DFT results

With PET-MAD-S 1.6 (machine-learned potential), we obtain for AgAl5In (space group P4/mmm) a lowest Γ-point phonon frequency excluding acoustic modes (imaginary reported as negative) of 43.45 1/cm.